Calculated properties

crystal, symmetry, experiment, theory, αV/3 at 300 K [×10⁻⁶ K⁻¹], linear thermal expansivity α averaged over the range 300–1000 K [×10⁻⁶ K⁻¹], coefficient of thermal expansion at 300 K in the full quasiharmonic approximation [×10⁻⁶ K⁻¹], average Gruneisen parameter at 300 K, thermal pressure slope αV·KT at 300 K [MPa/K], ΔVZP/V_static [% of volume]
Ca₃Al₃SbSi₂O₁₄, No. 150, -, DFT (r2SCAN), 7.4, 8.9, 7.7, 1.07, 2.5, 0.75
iron(II) oxide (FeO), No. 15, FeO (Fm-3m): linear thermal expansion coefficient = 12.2 10⁻⁶/K (mean), r2SCAN+U, 11.0, 12.3, 11.8, 1.51, 5.1, 0.75